{"compound": "CdHgZn2S4", "space_group": "R3m", "method": "HSE06", "lowest optical-branch frequency at the BZ center (negative for an imaginary mode) [cm⁻¹]": 30.05}
{"compound": "AuPbCl3", "space_group": "Pm", "method": "PBEsol", "lowest optical-branch frequency at the BZ center (negative for an imaginary mode) [cm⁻¹]": 42.87, "average ε∞": 3.968, "direction-averaged n(0)": 1.992}
{"compound": "SrZr4(PO4)6", "space_group": "R-3", "system": "Al-on-Zr substitution, Wyckoff site 6c, atomic coordinates 0, 0, 0.15", "method": "r2SCAN with HSE06 band edges", "remark": "further charges may be stable", "charge-state transition level (-1/0) referenced to the VBM [eV]": 1.74, "charge-state transition level (-1/0) under the CBM [eV]": 4.67}
{"compound": "LaAu6Al4", "space_group": "P-6m2", "method": "r2SCAN", "real part ε1 of the complex permittivity for 633 nm light": -9.4, "Im(ε) at 633 nm": 20}